With r2SCAN+U, we obtain for orthorhombic Cr2Mo3O12 (space group Pbcn) an electron density-of-states effective mass of 8.2 m_e, a NC (300 K) of 5.9e+20 cm⁻³, a ΔE to next CB (same spin) of 0.00 eV, a mh* of 39 m_e, a valence band DOS mass of 16 m_e and an effective density of states in the valence band at 300 K of 1.6e+21 cm⁻³.
Calculations on the Ta-Ni-Be compound TaNi4Be (space group R3m, No. 160) with r2SCAN yield a net spin moment of 0.0 μB/atom.
Calculations on C20H36NiS8 (space group P-1, No. 2) with r2SCAN+rVV10 yield a mean Ni Bader volume of 14.8 Å3, a mean C Bader volume of 9.1 Å3, a mean H Bader volume of 7.0 Å3 and a mean S Bader volume of 25.1 Å3.
Calculations on PdPtNi6B4 (space group Amm2) with PBEsol yield a formation energy from the elements of -0.3 eV per atom.